DFT results

Calculations on Sc4Pd15Sn in P4/mmm with r²SCAN yield a minimum Sc–Pd interatomic distance of 2.80 Å, a nearest-neighbour Pd–Pd distance of 2.81 Å and a minimum Pd–Sn interatomic distance of 2.82 Å. Calculations on hexagonal NTi in No. 187 (lattice fixed to that of MoN) with r²SCAN yield a net spin moment of 0.44 μB/atom. Calculations on tetragonal B2MgO4 in No. 82 with r²SCAN yield a shear modulus G of 101 GPa and a Young's modulus of elasticity of 255 GPa. With r²SCAN+rVV10, we obtain for monoclinic Bi16IMoSb15Te47 in No. 8 a mean atomic volume of 33.9 A^3/atom. Calculations on monoclinic Cu2O7V2 in No. 12 with r²SCAN+U yield an average spin moment ms per Cu site including the moments it induces of 1 Bohr magnetons. Calculations on cubic Fe4ScZr in No. 216 with r²SCAN yield a shear modulus G of 81 GPa and a Young's modulus of elasticity of 202 GPa. With r²SCAN, we obtain for a neutral Ti vacancy (V_Ti) in tetragonal ordered PbZr0.5Ti0.5O3 in No. 99 (Ti-rich limit) a net magnetic moment change Δμ of 2 Bohr magnetons. Calculations on orthorhombic CuGaZn2 in No. 25 with optB88-vdW yield a near-Fermi-level density of states (DOS, window half-width ≈ 0.2 eV) of 0.260 states/eV per atom and a ⟨vF⟩ of 9.970 10⁵ m/s. Calculations on trigonal Cl6KLiRu in No. 163 with r²SCAN+rVV10 shifted to the HSE06 gap yield a RI at 589 nm (polarization ⊥ c) of 1.34 and a refractive index at 589 nm for light polarized along c of 1.64. With PBEsol, we obtain for tetragonal HfInZn in No. 129 a lowest ω_opt(Γ) (< 0 if imaginary) of 32.94 1/cm. Calculations on rhombohedral AsMg3Pd4 in No. 166 with r²SCAN yield an unscreened intraband plasma energy of 4.66 eV, a minimum unscreened plasma energy over polarizations of 3.77 eV, a lowest plasmon frequency of 15.38 eV, a localised surface plasmon Q factor (−ε1/ε2) for 633 nm light of 0.30, a solar absorptance of an opaque sample of 38 % and a visible transmittance T_vis at a film thickness of 10 nm of 34 %. Calculations on a NbRh contact on β-Ga2O3(010) with r²SCAN with HSE06 band edges (remark: this method failed its lab check) yield a ΦBn of 0.22 eV and a ΦBp of 3.97 eV. Calculations on orthorhombic C3NbTa2 in No. 71 with r²SCAN yield a ΔEf of -0.67 eV atom⁻¹. With r²SCAN, we obtain for the (001) facet of orthorhombic AsS4Sc6 in No. 63 (terminated by a half layer of ScAs, with Sc beneath) an isotropic part of the surface stress tensor (positive for tension) of 0.3 N/m. Calculations on monoclinic ClF6Fe in No. 4 with r²SCAN+U+rVV10 yield a me* (DOS) of 29 mₑ, an effective density of states in the conduction band at 300 K of 3.9e+21 per cm³, a gap to the next-higher conduction band in the same spin channel of 0.05 eV, a valence-band hole effective mass of 16 mₑ, a hole eff. mass (in-plane) of 11 mₑ and a valence band DOS mass of 12 mₑ. With r²SCAN+rVV10, we obtain for MgSn2Se4 in C2/m (at 300 K) a cubic anharmonic force as a percentage of the harmonic force at classical thermal displacements of 22, a four-phonon scattering as a percentage of all scattering of heat-carrying phonons of 21 and a Wigner coherence term as a percentage of total κL of 16.